tetragonal KZn₂Po₂ (I4/mmm) was studied in r2SCAN, where its net moment per formula unit equals 0.00 μB.

Within r2SCAN+rVV10, monoclinic CsBaInTe₃ (C2/m) is found to have a net moment per formula unit of 0.00 μB.